compound	symmetry	case	method	remark	result
amorphous Al60Zr26Mg14 oxide	-	-	r²SCAN+rVV10	a learned potential made the glass	density 3.87 g/cm³
IMnO2Sb	No. 11	-	r2SCAN	not the ground state	mean electron effective mass 0.91 electron masses
As4LaRh6	No. 187	-	r2SCAN	-	unscreened plasma energy of free electrons 2.76 eV; least unscreened plasma energy over polarisations 2.63 eV; lowest plasmon 18.07 eV; sunlight absorbed by an opaque piece 48 %; daylight through a 10 nm film 19 %; width of hyperbolic range 0.00 eV
Zr3O	R32	(10-10) surface, ending in Zr3O over Zr3O	r2SCAN	-	tensile surface stress averaged over directions 1.6 N/m
AlHf2N MAX phase	-	-	HSE06	-	volume 15.7 Å³ per atom
AgO8P2Pt	No. 2	-	HSE06	-	sizes of the largest moments within atomic spheres (Ag) 0.33 μB; sizes of the largest moments within atomic spheres (O) 0.11 μB
C8Nb2Si3W3	No. 156	-	r2SCAN	doubtful: differences from other cells or methods may come from unequal k-meshes, smearings or other settings	density of states within about 0.4 eV of the Fermi level 0.426 states/eV per atom
AgSSb	No. 62	-	r²SCAN+rVV10	-	energy of the cheapest swap of two unlike atoms 1.78 eV
perovskite LaO3Sc	-	La on the Sc site (La(Sc))	HSE06	-	transition level above valence band (+2/+1) 0.15 eV; transition level below conduction band (+2/+1) 5.70 eV; transition level above valence band (+1/0) 0.44 eV; transition level below conduction band (+1/0) 5.41 eV
GaInSe3TeZn	No. 1	at 300 K	r²SCAN+rVV10	-	lattice thermal conductivity (a) 4.9 W/(m K); lattice thermal conductivity (b) 5.1 W/(m K); lattice thermal conductivity (c) 6.4 W/(m K)
Al3As2N	No. 36	-	r2SCAN	-	hole mass (harmonic mean over directions) 0.521 m_e; shear modulus (Hill average) 59.60 GPa; Young's modulus (Hill average) 150.7 GPa; highest zone-centre vibration of the computed cell 629.8 cm⁻¹; energy of mixing from AlN and AlAs in the P63mc structure 154.0 meV/atom; Poisson's ratio (Hill average) 0.264
As2GeTi4Zr2	No. 38	+2% biaxial strain in the (001) plane	r2SCAN	-	volume 18.2 Å³ per atom